Computed values

| formula | system | theory | remark | result |
|---|---|---|---|---|
| non-crystalline Sn0.57In0.35Zn0.08O1.75 | - | r2SCAN+rVV10 | a learned potential made the glass | electronic contribution to the dielectric constant 4.36; static dielectric constant ε_0 17.1 |
| monoclinic W2ErKO8 (001) | top layer O, then O, O and O, from the bulk band edges | HSE06 hybrid DFT | 4f levels left out | surface ionization potential (IP) 8.62 eV |